Computed values

Q: What does DFT (r2SCAN) give for Li3GeS2Cl in P21/m?
A: The heat of formation is -1.31 eV per atom.

Q: What does DFT (r2SCAN) give for AgFeSe2 in Pna21, #33?
A: The heat of formation is -0.32 eV per atom.

Task: estimate the DFT (r2SCAN) result for KPt2Ga2 in P-3m1, #164.
Answer: heat of formation -0.43 eV per atom

Task: estimate the r2SCAN+rVV10 result for LiBaP in P63/mmc, #194.
Answer: heat of formation -1.11 eV per atom

Q: What does DFT (r2SCAN) give for GdReN3 in P63/mmc, #194?
A: The heat of formation is -0.57 eV per atom.

Q: What does DFT (r2SCAN) give for InOF in Cmmm?
A: The heat of formation is -2.23 eV per atom.

Q: What does DFT (r2SCAN) give for Ca2PbF8 in C2/m, #12?
A: The heat of formation is -3.26 eV per atom.

Q: What does DFT (r2SCAN) give for NaNbSe2 in P63/mmc, #194?
A: The heat of formation is -1.20 eV per atom.

Q: What does PBE0 give for Li2GeO3 in C2/c?
A: The heat of formation is -2.03 eV per atom.

Task: estimate the DFT (r2SCAN) result for KHSO4 in P41, #76.
Answer: heat of formation -1.65 eV per atom
Experimentally, KHSO4 (Pbca) has a formation enthalpy of -1158 kJ/mol (298.15 K).

Q: What does PET-OMat-S+D3(BJ) (machine-learned potential) give for ScYGaN3 in P3m1?
A: The heat of formation is -1.34 eV per atom.

Task: estimate the DFT (r2SCAN) result for Li3AuO in Pm-3m, #221.
Answer: heat of formation -1.26 eV per atom

Q: What does r2SCAN+rVV10 give for Pb4Bi2O7 in C2/m, #12?
A: The heat of formation is -1.27 eV per atom.

Q: What does DFT (r2SCAN) give for LuPdTl in P-62m, #189?
A: The heat of formation is -0.66 eV per atom.

Task: estimate the DFT (PBE) result for TcBe3 in P63/mmc, #194.
Answer: heat of formation -0.19 eV per atom

Q: What does hybrid DFT (HSE06) give for AgCuTiCl6 in R3, #146?
A: The heat of formation is -1.21 eV per atom.

Task: estimate the DFT (r2SCAN) result for Cu2Mg2S3 in R-3m.
Answer: heat of formation -1.01 eV per atom

Q: What does DFT (r2SCAN) give for YB6 in Pm-3m, #221?
A: The heat of formation is -0.46 eV per atom.

Q: What does DFT (PBE) give for VWCS in R3m, #160?
A: The heat of formation is -0.38 eV per atom.

Q: What does r2SCAN+rVV10 give for Cs3BaMg2Bi3 in Pmmn?
A: The heat of formation is -0.68 eV per atom.

Q: What does PET-OMat-S (machine-learned potential) give for ordered Ti0.25Zr0.75N in P4/mmm, #123?
A: The heat of formation is -1.77 eV per atom.

Q: What does r2SCAN+rVV10 give for ordered MnSe0.25S0.75 in P4/mmm, #123?
A: The heat of formation is -1.03 eV per atom.

Task: estimate the DFT (r2SCAN) result for cubic Mg3P2.
Answer: heat of formation -0.82 eV per atom
Measurements on it find a formation enthalpy of -464 kJ/mol (298 K).

Task: estimate the DFT (PBE) result for Cs2ZrWN4 in I-4, #82.
Answer: heat of formation -0.81 eV per atom

Task: estimate the DFT (PBE) result for BaB4O7 in C2.
Answer: heat of formation -2.58 eV per atom

Q: What does DFT (r2SCAN) give for MgMn2N3 in P3112, #151?
A: The heat of formation is -0.72 eV per atom.

Task: estimate the DFT (r2SCAN) result for corundum-type Ti2O3.
Answer: heat of formation -3.16 eV per atom
When Ti2O3 (R-3c) is measured, the formation enthalpy is -1521 kJ/mol, or -3.153 eV/atom (trigonal, 298 K).

Task: estimate the DFT (r2SCAN) result for Sr(HF)2(HF2)F in Cmce, #64.
Answer: heat of formation -2.54 eV per atom

Task: estimate the DFT (r2SCAN) result for Ni2AsSe in P-6m2, #187.
Answer: heat of formation -0.27 eV per atom

Task: estimate the DFT (r2SCAN) result for Ir2P in Fm-3m.
Answer: heat of formation -0.47 eV per atom

Q: What does SevenNet-l3i5 (machine-learned potential) give for TaGa3 in I4/mmm, #139?
A: The heat of formation is -0.17 eV per atom.

Q: What does r2SCAN+rVV10 give for Ge3Mo4S11 in P3, #143?
A: The heat of formation is -0.70 eV per atom.